Calculated properties

r²SCAN+U run on VO2 in C2/c finished: C46 = 2.6 GPa
r²SCAN+rVV10 run on monoclinic C11H11NO5Zn in P21 finished: V/N = 9.6 Å^3/atom
r2SCAN run on orthorhombic intermetallic KCdSn in Imm2 finished: E_form = -0.26 eV atom⁻¹
r2SCAN run on trigonal CdZn2S3 (cadmium zinc sulfide) in P31m finished: E_form = -0.92 eV atom⁻¹